First-principles data

DFT-PBE predicts that RhCoAl2 in P4/mmm has a net moment per formula unit of 0.27 μB. DFT-r2SCAN gives C₃As₄ in P-43m a total magnetic moment per formula unit of 0.00 μB. DFT-r2SCAN gives CsScMo2O8 in P-3m1 a magnetic moment of 0.00 μB per formula unit. DFT-r2SCAN gives CuGa₅Se₈ in P-42m a magnetic moment of 0.00 μB/formula unit. DFT-r2SCAN gives YThBe2Si2 in P-3m1 a net magnetic moment of 0.00 μB per formula unit. DFT-r2SCAN gives Pd2SbAs2P in P2/c a magnetic moment of 0.00 μB/formula unit. r2SCAN+rVV10 gives RbCa2BrCl4 in I4/mcm a magnetic moment of 0.00 μB/formula unit. r2SCAN+rVV10 gives Ge₂TaSe₄ in P1 a magnetic moment of 0.00 μB/formula unit. r2SCAN+rVV10 predicts that CrTe₃O₁₂ in P2₁ has a magnetic moment of 0.00 μB/formula unit. vdW-DF-cx predicts that BiCrO₃ in R3c has a total spin moment of 0.00 μB/formula unit. r2SCAN+U predicts that Ni₅O₈ in C2/m has a magnetic moment of 0.00 μB per formula unit. DFT-r2SCAN predicts that La₅Fe₂Nb₂Si₂N₇ in I4/mmm has a total magnetic moment of 0.00 μB per formula unit.